optB88-vdW predicts that trigonal SnSSe [No. 164] has a conventional cell volume of 152.6 Å³, a number of formula units Z of 2 and a volume per atom of 25.43 Å³.

r2SCAN+rVV10 predicts that tetragonal AgRbH3 [No. 139] has a cell volume of 299.4 Å³ and a number of atoms in the cell of 20.

LDA predicts that Mg2SnS4 [I-42m] has a unit cell volume (14 atoms) of 333.8 Å³.

PBE predicts that rhombohedral TaSiC2 [No. 160] has a volume of the conventional unit cell (hexagonal axes) of 149.2 Å³ and a number of atoms in the cell of 12.

r2SCAN gives rhombohedral TlHf12C8Sb8 [No. 166] a conventional cell volume (hexagonal axes, Z = 3) of 1793 Å³ and a volume per atom of 20.61 Å³.

PET-OMAD-S (machine-learned potential) gives SrYRu2Ge2 [P4mm] a conventional cell volume (Z = 1) of 126.0 Å³.

SevenNet-0 (machine-learned potential) predicts that orthorhombic ordered GaP0.25As0.75 [No. 38] has a cell volume V (16 atoms) of 367.1 Å³.

PET-OMat-S (machine-learned potential) predicts that Ti2SiMoC4 [C2/m] has a volume of the conventional unit cell of 158.1 Å³ and a number of atoms in the cell of 16.

PBEsol gives Fe4Ni5 [I4/mmm] a cell volume V of 194.2 Å³ and a number of formula units Z of 2.

r2SCAN predicts that triclinic Ag2CaSrO4 [No. 2] has a unit cell volume of 115.3 Å³, a number of formula units Z of 1 and a volume per atom of 14.42 Å³.

PET-OMat-S (machine-learned potential) gives HfInTe2 [R-3m] a cell volume (hexagonal axes) of 402.6 Å³ and a number of atoms in the cell of 12.

PBEsol predicts that Ti3Ta3Al2C4 [P3m1] has a unit cell volume (12 atoms) of 151.8 Å³.